DFT results

Within r²SCAN, Ca4N2Se (Cmcm) is found to have a bulk over shear modulus of 1.72, a longitudinal sound speed of 6.11 km/s, a transverse sound speed of 3.50 km/s, a mean sound speed of 3.89 km/s, a Debye temperature of 429 K and a minimum lattice thermal conductivity of 1.0 W/(m K).